Calculated properties

| Compound | Symmetry | Theory | Distance to the next valence band of its spin [eV] |
|---|---|---|---|
| Li2CrO3 | C2/c | r2SCAN+U | 0.41 |